Pm-3m YPd3(111) on P4/mmm NbIr(101); r2SCAN+rVV10; work of separation: 3.94 J/m²; shortest distance across: 2.74 Å; contact potential: -0.26 eV
In3BrCl3 in No. 221; r2SCAN+rVV10; spin polarisation of the current, negative for the minority spin: 0.00 %; root-mean-square Fermi velocity: 6.03 10⁵ m/s; lowest plasma frequency of any direction: 3.33 eV; resistivity times mean free path: 27.4 10⁻¹⁶ Ω m²; resistivity times mean free path, along the best axis: 27.4 10⁻¹⁶ Ω m²; resistivity times mean free path, along the worst axis: 27.4 10⁻¹⁶ Ω m²
VW2MnB4 in Pmm2; r2SCAN+SOC; magnetic anisotropy constant: 1.48 MJ/m³; magnetic anisotropy energy: 0.71 meV per magnetic atom; magnetic anisotropy field: 9.2 T; magnetic hardness parameter: 3.36; bound on the energy product: 33 kJ/m³; spin magnetisation: 0.41 T
C22H12N2O2S in P-1; r2SCAN+rVV10; electron density of states mass: 6.3 m_e; effective density of conduction states at 300 K: 4e+20 per cm³; distance to the next conduction band: 0.15 eV; hole mass: 11 m_e; hole density of states mass: 8.5 m_e; effective density of valence states at 300 K: 6.3e+20 per cm³